We ran r²SCAN on LaPO4 in P21/c and found that its average linear thermal expansion coefficient at 100 K is 4.4 ppm/K, its average linear thermal expansion coefficient at 200 K is 6.8 ppm/K, its average linear thermal expansion coefficient at 300 K is 7.8 ppm/K, its average linear thermal expansion coefficient at 400 K is 8.3 ppm/K, its average linear thermal expansion coefficient at 500 K is 8.6 ppm/K and its average linear thermal expansion coefficient at 700 K is 9.0 ppm/K. Experimentally, LaPO4 (P21/c) has a linear thermal expansion coefficient of 10.5 10⁻⁶/K (monazite).
When Rh7Zn in Fm-3m is calculated with r²SCAN, the reflectivity at 450 nm is 73 %, the reflectivity at 550 nm is 80 %, the reflectivity at 633 nm is 83 % and the reflectivity at 650 nm is 83 %.
When BaGa in Pnma is calculated with r²SCAN, the Re(ε) at 633 nm is 4.0 and the imaginary dielectric function ε_2(633 nm) is 19.
We ran r2SCAN+rVV10 with HSE06 band edges on F_Te in Ga2Ag2Te3Se in C2 (Wyckoff position 2a at (0, 0.71, 0), chemical potentials most favourable to the defect) and found that its defect formation energy E^f for a mid-gap Fermi level is 1.81 eV.
We ran HSE on 2H delafossite AlAuO2 and found that its calculated minimum direct band gap is 2.64 eV.
When Immm LiC(112) on Fm-3m RaF2(111) is calculated with r2SCAN+rVV10 with HSE06 band edges, the hole barrier from the film into the substrate is 2.49 eV and the electron barrier from the substrate into the film is -0.665 eV.
When melt-quenched amorphous SiPBOx (Si:P:B = 69:16:15) is calculated with r2SCAN+rVV10 (remark: a learned potential made the glass; the cells have voids), the isochoric specific heat capacity from harmonic phonons at 500 K is 0.990 J/(g K) and the isochoric specific heat capacity from harmonic phonons at 600 K is 1.06 J/(g K).
When the (001) facet of Ge3Se4 in C2/m (Se termination above Ge) is calculated with r²SCAN, the electron work function is 5.3 eV.
When CuRb5Cl6 in C2/m is calculated with r2SCAN+rVV10 shifted to the HSE06 gap, the direct optical absorption onset E_onset at 1 μm⁻¹ is 5.58 eV, the calculated absorption onset relative to the band gap is 1.40 eV, the direct optical absorption onset E_onset at 10 μm⁻¹ is 6.47 eV, the α at 589 nm (direct transitions only) is 0.00 per μm and the ideal solar cell efficiency η (thickness L = 0.5 μm, direct absorption) is 0.0 %.
When Hf_La in La2SrO4 in Fd-3m (sublattice concentration 1/8) is calculated with r2SCAN+D3(BJ)-ATM, the substitutional energy is 0.8 eV.
When Zn2Rh4CoGe in P4/mmm is calculated with r2SCAN with spin–orbit coupling, the spin magnetization is 0.38 T.
We ran r2SCAN shifted to the HSE06 gap on ZnTb2BaO5 in Pnma (remark: 4f levels left out) and found that its direct optical absorption onset E_onset at 1 μm⁻¹ is 5.29 eV, its calculated absorption onset relative to the band gap is 0.66 eV, its direct optical absorption onset E_onset at 10 μm⁻¹ is 5.94 eV, its α at 589 nm (direct transitions only) is 0.00 per μm and its ideal solar cell efficiency η (thickness L = 0.5 μm, direct absorption) is 0.0 %.
We ran LDA on TiMgLi2Se4 in I-4 and found that its average electron effective mass is 1.84 m0.
We ran r2SCAN+U+rVV10 on Cr2KCl6 in P-31m and found that its net magnetization is 0.8 μ_B/atom.
When the (001) facet of LaCaSe2 in I41/amd (d_slab = 17.8 Å) is calculated with v2-sregTM (remark: doubtful), the electron work function is 2.4 eV.
When YRu2GeC in Cmcm is calculated with r²SCAN, the shear elastic modulus is 72.0 GPa, the E is 191 GPa, the Poisson's coefficient ν is 0.32, the ρ_calc is 8.02 g/cm^3, the bulk modulus is 180 GPa and the universal anisotropy index A^U is 0.29.
When lanthanum orthotantalate in P2/c is calculated with r²SCAN, the splitting of the top two valence bands is 0.15 eV.
We ran GGA-PBEsol on AuLa2LiO2S2 in P-4m2 and found that its formation energy from the elements is -2.3 eV/atom.
We ran PET-OMat-S (machine-learned potential) on Al6Zr2Sc in P6/mmm and found that its formation energy from the elements is -0.5 eV/atom.
When TiLaTeO6 in P-31c is calculated with HSE, the calculated minimum direct band gap is 0.99 eV.
When V_P in AlSr3P3 in Cmce (16g (0.16, 0.2, 0.62)) is calculated with HSE (remark: further charges may be stable), the (3+/2+) defect level above the top of the valence band is 0.23 eV, the (3+/2+) defect level below the bottom of the conduction band is 1.57 eV, the (2+/+) defect level above the top of the valence band is 0.71 eV and the (2+/+) defect level below the bottom of the conduction band is 1.08 eV.
We ran r²SCAN on Pd5Ge in C2/m and found that its NN Pd–Ge separation is 2.48 angstrom.
When valence-band holes in Rb2As3 in Fmmm is calculated with r2SCAN with spin–orbit coupling (remark: The undoped crystal's own electrons and holes change the coefficient by 10 μV/K or more up to 10¹⁸ per cm³ at 600 K and up to 10¹⁹ at 900 K, and the second set's often at heavier doping and lower temperature too. Those values hang on the gap, and on giving electrons and holes the same relaxation time. r2SCAN usually makes a gap too narrow. HSE06 gives these bands a gap of 0.93 eV), the Seebeck coefficient S at T = 600 K and doping concentration 1e+18 cm⁻³ is 518 μV K⁻¹, the Seebeck coefficient S at T = 600 K and doping concentration 1e+19 cm⁻³ is 346 μV K⁻¹, the Seebeck coefficient S at T = 600 K and doping concentration 1e+20 cm⁻³ is 167 μV K⁻¹ and the Seebeck coefficient S at T = 600 K and doping concentration 1e+21 cm⁻³ is 51 μV K⁻¹.
We ran r2SCAN+rVV10 and r2SCAN on ZnIn2Se4 in I-4 (remark: signs depend on the cell's orientation) and found that its piezoelectric coefficient e14 is -0.19 C/m2, its piezoelectric coefficient e15 is 0.06 C/m2, its piezoelectric coefficient e31 is 0.03 C/m2 and its piezoelectric coefficient e36 is -0.25 C/m2.